Computed values

Q: What does SevenNet-0 (machine-learned potential) give for MoMg3N4 in Pmn21 (+1.5% (010) biaxial strain)?
A: The volume per atom is 13.3 Å^3/atom.

Task: estimate the DFT-r2SCAN result for KClO3 in Pnma.
Answer: high-frequency dielectric constant 2.24, ionic dielectric constant 2.32, index of refraction (n) 1.50, birefringence magnitude 0.077, normal-incidence reflectance below the band gap 0.039 and high-frequency polarizability α_∞ 5.93 Å³ per formula unit
In the lab, KClO3 (P21/m) shows a size of the birefringence of 0.115 (at 589 nm). In the lab, KClO3 (monoclinic, P21/m) shows a refractive index of 1.409 (at 589 nm, lower of two listed indices).